DFT results

We ran MS0 on Zr3CO in R-3 and found that its cell volume (hexagonal axes) is 446.0 Å³, its number of atoms in the cell is 30 and its volume per atom is 14.87 Å³.
We ran SevenNet-0 (machine-learned potential) on MgZrO₃ in Cm and found that its unit cell volume (30 atoms) is 374.3 Å³ and its volume per atom is 12.48 Å³.